Calculated properties

crystal	symmetry	functional	energy above the ground-state hull [meV per atom]	cohesive energy (E_coh) [eV/atom]	D(EF) [per eV per atom]	band-structure Sommerfeld coefficient γ_band [mJ/(mol K²)]	crystal density [g/cc]	heat of formation with spin-orbit effects included [eV/atom]
Ni3Ir7	C2/m	r²SCAN	70	6.33	0.95	22.5	18.96	0.043